Computed values

DFT-LDA predicts that PbSrCuO3 (space group Imm2) has a conventional cell volume (12 atoms) of 168.3 Å³ and a volume per atom of 14.03 Å³.
DFT (PBEsol) gives CdHg2ZnTe4 (space group Cm) a conventional cell volume of 525.5 Å³, a number of atoms in the cell of 16 and a volume per atom of 32.84 Å³.
r2SCAN+rVV10 predicts that BiMnCa2O6 (space group #12) (remark: not the ground state) has a conventional cell volume of 245.3 Å³ and a number of formula units Z of 2.
PET-OMAD-S (machine-learned potential) predicts that RuCr4 (space group #87) has a conventional cell volume (10 atoms) of 116.5 Å³.
rVV10 gives In2Bi2STe5 (space group #160) a conventional cell volume (hexagonal axes) of 983.3 Å³ and a number of formula units Z of 3.
DFT-LDA gives GaNaSeTe (space group #160) a conventional cell volume (hexagonal axes, 12 atoms) of 321.2 Å³ and a volume per atom of 26.77 Å³.
r2SCAN+rVV10 predicts that La8PSe4S3 (space group #166) has a conventional cell volume (hexagonal axes, 48 atoms) of 1295 Å³.
DFT (PBEsol) gives ZrHf5N6 (space group #10) a conventional cell volume of 136.8 Å³ and a number of formula units Z of 1.
r2SCAN+U predicts that Na2Mn3F12 (space group R3) has a conventional cell volume (hexagonal axes, 51 atoms) of 676.3 Å³ and a volume per atom of 13.26 Å³.
DFT (PBEsol) gives HgC4N2H4Br2 (space group C2/m) a conventional cell volume of 378.0 Å³, a number of formula units Z of 2 and a volume per atom of 14.54 Å³.
PET-MAD-S 1.6 (machine-learned potential) predicts that CdSiN2 (space group #122) has a conventional cell volume (16 atoms) of 188.2 Å³.
optPBE-vdW gives WTiSi2 (space group P21/m) a conventional cell volume of 118.2 Å³, a number of formula units Z of 2 and a volume per atom of 14.78 Å³.
PBE+D3 gives Ga4PAs2Sb (space group #1) a conventional cell volume of 192.7 Å³ and a number of formula units Z of 1.
DFT (PBE) predicts that NiAs-type BiNi has a conventional cell volume of 79.52 Å³, a number of formula units Z of 2 and a volume per atom of 19.88 Å³.
r2SCAN meta-GGA predicts that NbZr2CN2 (space group #164) has a conventional cell volume of 71.41 Å³ and a number of formula units Z of 1.
PBEsol+D3 predicts that Cd5ZnO6 (space group P-3m1) has a conventional cell volume (Z = 1) of 147.2 Å³ and a volume per atom of 12.27 Å³.
DFT-LDA predicts that Al3NiPtRh (space group #99) has a conventional cell volume of 76.57 Å³, a number of atoms in the cell of 6 and a volume per atom of 12.76 Å³.
PET-OMat-S (machine-learned potential) predicts that In3FeSc4 (space group #123) has a conventional cell volume (8 atoms) of 165.2 Å³.
PET-OMAD-S (machine-learned potential) gives Ba2Li4AsP3 (space group #38) a conventional cell volume (20 atoms) of 397.3 Å³.
HISS+SOC gives AlGa2N2Sb (space group #8) a conventional cell volume of 179.6 Å³ and a number of formula units Z of 2.
DFT (PBEsol) predicts that rock-salt SnSe has a conventional cell volume of 209.3 Å³, a number of atoms in the cell of 8 and a volume per atom of 26.17 Å³.
r2SCAN meta-GGA predicts that CrTa2YC4 (space group #63) has a conventional cell volume (Z = 4) of 387.2 Å³.
optB86b-vdW predicts that Hf2CN (space group #166) has a conventional cell volume (hexagonal axes) of 144.4 Å³ and a number of formula units Z of 3.
r2SCAN meta-GGA predicts that Ga2CoIr2FeMn2 (space group #115) has a conventional cell volume (Z = 1) of 106.0 Å³.